Calculations on BaSbI (Cmcm) with r2SCAN+rVV10 yield a L* (CIELAB colour) of 63, a CIE a* of 29, a CIELAB b* of 28 and a chroma in the CIE L*a*b* colour space of 40.

Calculations on PbTiAs2O8 (C2/m) (+4.5% biaxial strain in the (010) plane) with HSE06+BSE yield a lowest direct exciton binding energy of 0.993 eV and a refractive index at λ = 589 nm from the Bethe–Salpeter equation of 2.120.

Calculations on a neutral P interstitial in Ba2Pd6SiP (R-3m) (30-atom cell, from the pure elements) with r2SCAN-L (remark: doubtful: it includes the strain energy of another functional's geometry) yield a formation enthalpy of 0.64 eV.

With r2SCAN+rVV10 shifted to the HSE06 gap, we obtain for KTlS4 (P1) a refractive index at 589 nm nearly normal to the bc plane of 2.32, a refractive index n at 28° from [010] (λ = 589 nm) of 2.67 and a refractive index at 32° from [001] at a wavelength of 589 nm of 3.07.